Simulation summary

Pb2TeS in P4/mmm | SCAN | unit cell volume 122.3 Å³ | number of atoms in the cell 4 | volume per atom 30.56 Å³
β-InSe in P63/mmc | PBE+D3(BJ) | volume of the conventional unit cell 235.1 Å³ | number of atoms in the cell 8
AlCr2VO6 in R3 | r2SCAN | unit cell volume (hexagonal axes) 283.8 Å³ | number of atoms in the cell 30
Al10Ni3CoTi2 in Amm2 | MACE-MPA-0 (machine-learned potential) | unit cell volume 442.4 Å³ | number of formula units Z 2
rock salt vanadium(II) oxide | r2SCAN (remark: not the ground state; doubtful) | unit-cell volume (Z = 4) 83.42 Å³ | volume per atom 10.43 Å³
InKSe in Cmcm | PBEsol | unit cell volume (Z = 4) 369.7 Å³
Cr6WMoTi4 in I4/mmm | HSE06 (remark: doubtful: a missing or small moment may come from starting with too little spin, or none) | unit cell volume (24 atoms) 323.2 Å³
SnMgAg2Se4 in I-4 | r2SCAN | cell volume (Z = 2) 437.9 Å³
W2Ti2N3 in I4/mmm | r2SCAN | unit-cell volume 149.4 Å³ | number of formula units Z 2 | volume per atom 10.67 Å³
InAg7Mg2Sb2 in Cmmm | r2SCAN | volume of the unit cell (24 atoms) 478.3 Å³ | volume per atom 19.93 Å³
CsIBr in Cm | r²SCAN+D3(BJ)-ATM+SOC | cell volume V (Z = 4) 621.3 Å³ | volume per atom 51.77 Å³
ZrPdGa in P-6m2 | SG4 | cell volume V 50.28 Å³ | number of atoms in the cell 3
SnAg2MgTe3Se in Cm | PBEsol | unit-cell volume (Z = 2) 497.8 Å³ | volume per atom 31.11 Å³
Al3Ga2P3N2 in R3m | r2SCAN | volume of the unit cell (hexagonal axes) 491.5 Å³ | number of atoms in the cell 30
Y2FeS5 in P21 | r²SCAN+rVV10 | unit cell volume (Z = 10) 1519 Å³
MgCa2S3 in P-3m1 | vdW-DF3-opt2 | conventional cell volume (Z = 1) 125.2 Å³
FeK3O5 in I4/mcm | r²SCAN+U | unit cell volume (Z = 4) 606.6 Å³
AgZn2GaSe4 in I-42m | HSE06 | unit cell volume (16 atoms) 385.9 Å³
Ga4Au3Sr in P4/mmm | MACE-MPA-0 (machine-learned potential) | cell volume (8 atoms) 171.9 Å³
CuGeP2 in Cm | r2SCAN | volume of the unit cell 148.4 Å³ | number of atoms in the cell 8 | volume per atom 18.55 Å³
Ti5CN4 in P-6m2 | MACE-MPA-0 (machine-learned potential) | unit cell volume 99.95 Å³ | number of formula units Z 1
Mg2RbCsBr6 in P-6m2 | PET-MAD-S 1.6+D3(BJ) (machine-learned potential) | unit cell volume 312.5 Å³ | number of atoms in the cell 10
Hf2Te2Se5S3 in P1 | r²SCAN+D3(BJ) | unit cell volume (12 atoms) 307.2 Å³ | volume per atom 25.60 Å³
Be3Fe2B in R-3m | r2SCAN | conventional cell volume (hexagonal axes) 145.4 Å³ | number of formula units Z 3